{"compound": "CaAg2In", "space_group": "P4/mmm, tetragonal", "method": "MS2", "density of states within about 0.2 eV of the Fermi level [states/eV per atom]": 0.452}
{"compound": "La2SrIn", "space_group": "P4/mmm, tetragonal", "method": "DFT-PBEsol", "remark": "doubtful", "density of states within about 0.2 eV of the Fermi level [states/eV per atom]": 1.542}
{"compound": "Ba2Ag2Zn4GaPb", "space_group": "C2, monoclinic", "system": "-2.4% [010] uniaxial strain", "method": "DFT (r2SCAN)", "density of states within about 0.2 eV of the Fermi level [states/eV per atom]": 0.403, "energy relative to the unstrained cell [meV/atom]": 1.675, "uniaxial stress, positive in tension [GPa]": -1.097}
{"compound": "HfTaCN (11-20)", "space_group": "P3m1, trigonal", "system": "4.6 Å thin film", "method": "EV93", "density of states within about 0.2 eV of the Fermi level [states/eV per atom]": 0.717}
{"compound": "CaZrIr2Al", "space_group": "I-4m2, tetragonal", "method": "hybrid DFT (HSE06)", "density of states within about 0.2 eV of the Fermi level [states/eV per atom]": 0.371, "shear modulus (Hill average) [GPa]": 32.48, "Young's modulus (Hill average) [GPa]": 89.82, "elastic constant C11 [GPa]": 147.6, "elastic constant C12 [GPa]": 110.3, "elastic constant C13 [GPa]": 108.6}
{"compound": "ordered Fe3Sn0.5Ge0.5", "space_group": "P4/mmm, tetragonal", "method": "hybrid DFT (HSE06)", "density of states within about 0.2 eV of the Fermi level [states/eV per atom]": 0.325, "spin polarisation near the Fermi level [%]": -33.84, "largest spin moment on one atom [μB]": 3.138}
{"compound": "Pb2SiGe2", "space_group": "Cm", "system": "+2% uniaxial strain along [100]", "method": "r²SCAN+rVV10", "remark": "doubtful: the k-mesh, or the interpolation on it, may be too coarse", "density of states within about 0.2 eV of the Fermi level [states/eV per atom]": 0.152}
{"compound": "TiAg", "space_group": "I41/amd", "method": "DFT-PBEsol", "density of states within about 0.2 eV of the Fermi level [states/eV per atom]": 1.097, "mean Fermi velocity [10⁵ m/s]": 2.320, "spin polarisation near the Fermi level [%]": 56.76, "shear modulus (Hill average) [GPa]": 46.39, "Young's modulus (Hill average) [GPa]": 123.4, "largest spin moment on one atom [μB]": 1.152}
{"compound": "Ba3TaO6", "space_group": "C2/m, monoclinic", "method": "DFT (r2SCAN)", "density of states within about 0.2 eV of the Fermi level [states/eV per atom]": 1.110}
{"compound": "Ta3Ru4Cu", "space_group": "Pmmm, orthorhombic", "method": "SG4", "density of states within about 0.2 eV of the Fermi level [states/eV per atom]": 0.357}
{"compound": "La2YBiTe2", "space_group": "Imm2, orthorhombic", "system": "+2.4% [001] uniaxial strain", "method": "DFT (r2SCAN)", "density of states within about 0.2 eV of the Fermi level [states/eV per atom]": 0.555, "energy relative to the unstrained cell [meV/atom]": 3.296, "uniaxial stress, positive in tension [GPa]": 1.286}
{"compound": "Ir4Rh (10-11)", "space_group": "R-3m, rhombohedral", "system": "9.3 Å thin film", "method": "mBEEF", "density of states within about 0.2 eV of the Fermi level [states/eV per atom]": 1.220}
{"compound": "MgPd8 (110)", "space_group": "I4/mmm, tetragonal", "system": "11.7 Å thin film", "method": "DFT (LDA)", "density of states within about 0.2 eV of the Fermi level [states/eV per atom]": 1.330}
{"compound": "Ti2Sn (10-10)", "space_group": "P63/mmc, hexagonal", "system": "16.3 Å thin film", "method": "DFT-PBEsol", "density of states within about 0.2 eV of the Fermi level [states/eV per atom]": 0.972}
{"compound": "Mg4ZrAg5", "space_group": "P4/mmm, tetragonal", "system": "(110)-plane biaxial strain: +1%, cell clamped out of plane", "method": "vdW-DF3-opt1", "density of states within about 0.2 eV of the Fermi level [states/eV per atom]": 0.492}
{"compound": "V2AlC MAX phase", "space_group": "P63/mmc", "system": "-0.5% biaxial strain in the (10-10) plane", "method": "hybrid DFT (HSE06)", "density of states within about 0.2 eV of the Fermi level [states/eV per atom]": 0.415, "energy relative to the unstrained cell [meV/atom]": 0.808, "mean in-plane stress, positive in tension [GPa]": -2.231}